{"compound": "Pd₄Sr₃Si₄", "space_group": "No. 71", "method": "r2SCAN", "ρλ figure of merit along the worst transport axis [×10⁻¹⁶ Ω m²]": 44.6}
{"compound": "Bi₂NiZr₄", "space_group": "No. 140", "method": "r2SCAN", "ρλ figure of merit along the worst transport axis [×10⁻¹⁶ Ω m²]": 35.7}